r2SCAN+SOC gives the (11-20) Au2 Nb1 surface (P6/mmm) (4.6 Å thin film) a DOS within ~0.2 eV of EF of 1.248 states/eV per atom.

BEEF-vdW predicts that Co4 Ni5 Pt1 (C2/m) has a DOS within ~0.2 eV of EF of 1.088 states/eV per atom, a spin polarization near EF of -72.59 % and a highest spin moment of any atom of 1.725 Bohr magnetons.

rVV10 gives Se6 Ta1 Ti1 Zr1 (P3m1) (+3% biaxial strain parallel to (0001)) a DOS within ~0.2 eV of EF of 0.472 states/eV per atom, a strain energy Es of 15.57 meV atom⁻¹ and an avg. in-plane stress (+ = tension) of 3.342 GPa.

TM predicts that a (001) slab of Rh1 Sb1 (film thickness ~10 Å) (remark: doubtful) has a DOS within ~0.2 eV of EF of 0.406 states/eV per atom.

vdW-DF-cx predicts that La4Ir3Zn (Pmm2) has a DOS within ~0.2 eV of EF of 0.643 states/eV per atom.

DFT-HSE06 gives the (010) Al3 Au2 Ni1 Sc2 Zr1 surface (Amm2) (6.2 Å thin film) a DOS within ~0.2 eV of EF of 0.672 states/eV per atom.

rSCAN gives Ga1 Hf1 Ni1 Pd1 (F-43m) a DOS within ~0.2 eV of EF of 0.602 states/eV per atom and a mean magnitude of the group velocity on the Fermi surface of 4.194 10⁵ m/s.

DFT-r2SCAN gives the (0001) Ca3 Sn1 surface (P63/m) (11.0 Å thin film) a DOS within ~0.2 eV of EF of 0.642 states/eV per atom.

DFT-PBEsol gives Ba1 Ge6 Ir2 La1 (Amm2) (constrained to the BaSrIr2Ge6 lattice) a DOS within ~0.2 eV of EF of 0.328 states/eV per atom.

DFT-HSE06 predicts that Cu1 O1 Pd1 Sb1 (P4/nmm) has a DOS within ~0.2 eV of EF of 0.295 states/eV per atom, a GH of 6.62 GPa, an E_VRH of 19.08 GPa, a second-order elastic constant C11 of 123.2 GPa, a second-order elastic constant C12 of 99.48 GPa and a second-order elastic constant C13 of 31.33 GPa.

DFT (LDA) predicts that Pb5 Sn3 (P-43m) has a DOS within ~0.2 eV of EF of 0.127 states/eV per atom.

DFT-r2SCAN gives Ca1 Cu1 La1 (Cmcm) (constrained to the CaLaNi lattice) a DOS within ~0.2 eV of EF of 0.945 states/eV per atom.